Calculated properties

Al$_2$MnGe [Cmcm, #63] was studied in r²SCAN, where its share of the positive part of the expansion at 300 K that modes with a negative Grüneisen parameter cancel, by r2SCAN equals 0.00 % and its mean linear thermal expansion at 300 K in the full quasi-harmonic approximation by r2SCAN equals 19.4 10⁻⁶/K.